Task: estimate the PBE result for Pb2ScBiO6 [P4/mmm].
Answer: unit cell volume (10 atoms) 147.5 Å³ and volume per atom 14.75 Å³

Q: What does EAM (force field) give for the Ti-W-Cu compound TiWCu [#129]?
A: The unit cell volume is 92.13 Å³ and the number of formula units Z is 2.

Task: estimate the r²SCAN result for BaCuGaF6 [C2].
Answer: unit cell volume 281.7 Å³ and number of formula units Z 2

Task: estimate the revPBE+D3 result for rock-salt manganous sulfide (remark: D3 may have made this false).
Answer: unit cell volume 126.9 Å³ and number of formula units Z 4